* VAg<sub>3</sub> in Pm-3m, No. 221: SevenNet-l3i5 (machine-learned potential) volume of the unit cell (Z = 1) 70.92 Å³, volume per atom 17.73 Å³
* Na3BN2 in P21/c: r2SCAN meta-GGA volume of the conventional unit cell 326.2 Å³, number of formula units Z 4
* Mg<sub>2</sub>Cd<sub>3</sub>S<sub>3</sub>Se<sub>2</sub> in R3m, No. 160: MACE-MPA-0 (machine-learned potential) volume of the unit cell (hexagonal axes, 30 atoms) 795.9 Å³
* AuGa in Pnma, No. 62: DFT (PBEsol) unit cell volume (Z = 4) 138.9 Å³, volume per atom 17.36 Å³
* Li<sub>3</sub>NbO<sub>4</sub> in P2/c, No. 13: HSE06 hybrid DFT conventional cell volume (Z = 2) 148.2 Å³
* Ti<sub>2</sub>VC<sub>2</sub>N in C2/m, No. 12: HSE03 volume of the unit cell 112.0 Å³, number of atoms in the cell 12, volume per atom 9.334 Å³
* Hf3VSi2 in Cmmm: r2SCAN meta-GGA cell volume V 206.1 Å³, number of formula units Z 2
* wurtzite CdS: PET-OMAD-S (machine-learned potential) conventional cell volume (4 atoms) 99.02 Å³
* RuNi<sub>6</sub>Cu in P4/mmm, No. 123: r2SCAN+rVV10 unit cell volume (8 atoms) 88.20 Å³
* InGa<sub>2</sub>Sb<sub>2</sub>As in Cm, No. 8: PET-MAD-S 1.6 (machine-learned potential) unit-cell volume 343.1 Å³, number of atoms in the cell 12
* ReAl<sub>2</sub> in I4/mmm, No. 139: r2SCAN meta-GGA volume of the conventional unit cell 86.04 Å³, number of formula units Z 2
* HfTi<sub>3</sub>Al<sub>2</sub> in P-3m1, No. 164: DFT (PBEsol) volume of the conventional unit cell 101.3 Å³, number of atoms in the cell 6, volume per atom 16.89 Å³
* DyScS<sub>3</sub> in Pnma, No. 62: r2SCAN meta-GGA cell volume 424.0 Å³, number of atoms in the cell 20
* Ta<sub>2</sub>NbP<sub>3</sub> in P-62c, No. 190: PET-OMat-S (machine-learned potential) unit cell volume 216.5 Å³, number of atoms in the cell 12
* BaMgPt<sub>2</sub>O<sub>6</sub> in Amm2, No. 38: DFT (PBEsol) cell volume 241.4 Å³, number of formula units Z 2, volume per atom 12.07 Å³
* SnSi<sub>4</sub> in Cm, No. 8: GFN1-xTB (tight binding) cell volume 471.6 Å³, number of formula units Z 4
* Sn<sub>3</sub>GeO<sub>8</sub> in I-42m, No. 121: MACE-MPA-0+D3(BJ) (machine-learned potential) volume of the conventional unit cell 264.0 Å³, number of formula units Z 2, volume per atom 11.00 Å³
* WAu in Pm-3m: DFT (PBE) volume of the unit cell (2 atoms) 33.90 Å³
* TiAgZnIn in P4mm, No. 99: r2SCAN meta-GGA conventional cell volume 69.31 Å³, number of formula units Z 1
* Hf<sub>2</sub>SiAs<sub>3</sub> in P-4m2, No. 115: r2SCAN meta-GGA cell volume 108.5 Å³, number of atoms in the cell 6
* Sr<sub>2</sub>NiSi in Amm2, No. 38: r2SCAN meta-GGA conventional cell volume (8 atoms) 217.3 Å³, volume per atom 27.16 Å³
* PbCu<sub>2</sub>O<sub>4</sub> in I4<sub>1</sub>/a, No. 88: r2SCAN+U unit cell volume 305.2 Å³, number of atoms in the cell 28
* K<sub>2</sub>Zn(NH<sub>2</sub>)<sub>4</sub> in P-1, No. 2: r2SCAN+rVV10 cell volume V (Z = 2) 322.5 Å³, volume per atom 10.75 Å³
* Hg<sub>2</sub>HfCl<sub>6</sub> in P-1, No. 2: rev-vdW-DF2 volume of the unit cell 243.0 Å³, number of atoms in the cell 9, volume per atom 27.00 Å³
* MoGeSi in I4mm, No. 107: MACE-MPA-0 (machine-learned potential) cell volume V 86.86 Å³, number of atoms in the cell 6, volume per atom 14.48 Å³
* MoO<sub>3</sub> in P31c, No. 159: r2SCAN+rVV10 unit-cell volume (24 atoms) 354.0 Å³
* Ag2ZnGeS3Te in Cm: optPBE-vdW unit cell volume 390.2 Å³, number of atoms in the cell 16, volume per atom 24.39 Å³
* AgGa<sub>3</sub>As<sub>2</sub>Se<sub>2</sub> in P-4m2, No. 115: r2SCAN meta-GGA conventional cell volume (8 atoms) 190.9 Å³
* Li<sub>5</sub>NbO<sub>4</sub> in Pnma, No. 62: r2SCAN meta-GGA volume of the conventional unit cell (Z = 4) 359.6 Å³
* In<sub>4</sub>Sb<sub>3</sub>As in P3m1, No. 156: r2SCAN meta-GGA volume of the conventional unit cell 268.2 Å³, number of formula units Z 1, volume per atom 33.52 Å³
* Fe<sub>2</sub>Pt<sub>3</sub>MnNi<sub>2</sub> in Pmm2, No. 25: SevenNet-0 (machine-learned potential) (remark: not the ground state) conventional cell volume (Z = 1) 106.0 Å³
* CaSn<sub>2</sub>Sb in P4/mmm, No. 123: HSE06 hybrid DFT unit cell volume (4 atoms) 108.2 Å³, volume per atom 27.05 Å³